Calculated properties

- RhAuZn$_{2}$ (space group P4/mmm): DFT (r2SCAN) plasma energy ħω_p 5.70 eV, rms Fermi velocity ⟨v_F²⟩^(1/2) 7.32 ×10⁵ m/s, ρλ 13.2 ×10⁻¹⁶ Ω m², minimum plasma energy ħω_p 4.79 eV, maximum plasma frequency 6.10 eV, best-axis ρλ 11.4 ×10⁻¹⁶ Ω m²
- IrAsS$_{4}$ (space group C2/m): r2SCAN+SOC (remark: The undoped crystal's own electrons and holes change the coefficient by 10 μV/K or more up to 10¹⁹ per cm³ at 600 K and up to 10²⁰ at 900 K, and the second set's often at heavier doping and lower temperature too. Those values, of which some even have their sign reversed, hang on the gap, and on giving electrons and holes the same relaxation time. r2SCAN usually makes a gap too narrow. HSE06 gives these bands a gap of 0.91 eV) intrinsic Seebeck coefficient along the least conductive principal axis at 600 K 21 μV/K, intrinsic Seebeck coefficient along the least conductive principal axis at 900 K 29 μV/K
- K2BaO2 (space group P-3m1): a fit to the RPA's screening (on r2SCAN's bands) reciprocal screening length 1.31 Å⁻¹
- Ga$_{2}$GeS(101) surface (space group I$\bar{4}$2d), outermost layer a half-occupied layer of Ga, subsurface S, Ga and Ge, from the bulk band edges: DFT (r2SCAN) surface electron affinity (EA) 3.84 eV
- Rb$_{2}$Ag$_{2}$ThO$_{4}$ (space group C2/m): SevenNet-l3i5 (machine-learned potential) lowest optical phonon frequency at Γ (imaginary shown as negative) 50.28 1/cm
- LaAuS$_{2}$ (space group Pnnm): r2SCAN+rVV10 shifted to the HSE06 gap calculated absorption onset energy minus bandgap 0.07 eV, absorption threshold for vertical transitions at α = 10 μm⁻¹ 2.98 eV, α$_{direct}$ at λ = 589 nm 0.00 per μm, maximum theoretical PV efficiency for a 0.5-micrometer-thick absorber (direct absorption only) 14.5 %
- Ca$_{2}$O$_{2}$Cl$_{3}$ (space group C2/m): DFT-PBEsol lowest optical phonon frequency at Γ (imaginary shown as negative) 84.09 1/cm
- spinel cadmium chromite (space group Fd$\bar{3}$m): DFT-PBE a 8.673 Å; vs measured: a = 8.61 Å (cF56)
- Ba2Zn3 (space group Immm): DFT (r2SCAN) plasma energy ħω_p 3.26 eV, rms Fermi velocity ⟨v_F²⟩^(1/2) 4.69 ×10⁵ m/s, ρλ 23.2 ×10⁻¹⁶ Ω m², minimum plasma energy ħω_p 2.30 eV, maximum plasma frequency 3.83 eV, best-axis ρλ 18.4 ×10⁻¹⁶ Ω m²
- RhPt$_{12}$Sn$_{3}$ (space group P4/mmm): DFT (r2SCAN) plasma energy ħω_p 3.03 eV, rms Fermi velocity ⟨v_F²⟩^(1/2) 2.83 ×10⁵ m/s, ρλ 17.6 ×10⁻¹⁶ Ω m², minimum plasma energy ħω_p 1.95 eV, maximum plasma frequency 3.44 eV, best-axis ρλ 14.2 ×10⁻¹⁶ Ω m²
- sphalerite zinc selenide, In-H pair (In$_\text{Zn}$–H$_\text{i}$): DFT (r2SCAN) E$_{b}$ (energy released on pairing) for In$_\text{Zn}$[+] + H$_\text{i}$[+] -> (In$_\text{Zn}$–H$_\text{i}$)[2+] -0.49 eV, E$_{b}$ (energy released on pairing) for In$_\text{Zn}$[+] + H$_\text{i}$[-] -> (In$_\text{Zn}$–H$_\text{i}$)[0] 0.77 eV
- CsLiB$_{2}$Cl$_{8}$ (space group R$\bar{3}$): r2SCAN+rVV10 shifted to the HSE06 gap refractive index in the long-wavelength limit 1.70, electronic contribution to the dielectric constant 2.90, n at 589 nm 1.72, birefringence Δn at long wavelengths 0.006, optical birefringence at 589 nm 0.006, Abbe number 56
- TlYHgF6 (space group P312): DFT (r2SCAN) volume per atom 19.8 Å^3/atom
- Y$_{4}$Hf$_{3}$ZrPb$_{4}$ (space group C2/m), lattice parameters set to Y$_{4}$Hf$_{3}$ZrSb$_{4}$ values: PET-OMat-S (machine-learned potential) lowest optical phonon frequency at Γ (imaginary shown as negative) 38.88 1/cm
- Y$_{6}$Sn$_{2}$SbSe$_{3}$ (space group C2/m): r2SCAN+rVV10 colour parameter L* 67, CIELAB red-green coordinate a* 0.00, CIELAB yellow-blue coordinate b* 1, C* 1
- ZnHfN$_{2}$ (space group P3m1), at T = 300 K: DFT (r2SCAN) κ$_{ph}$ 8.6 W/m-K, monoisotopic lattice thermal conductivity 8.7 W/m-K, polycrystalline lattice thermal conductivity (100 nm grain size) 5.7 W/m-K, phonon thermal diffusivity 3.2 mm²/s, constant-volume volumetric heat capacity ρc_v 2.69 MJ/(m³ K), heat-capacity-weighted anharmonic linewidth-to-frequency ratio in percent 3.3